Computed values

* BCo2PW2 (Pmn21, no. 31): MACE-MPA-0 (machine-learned potential) volume of the unit cell 132.7 Å³, number of formula units Z 2, volume per atom 11.06 Å³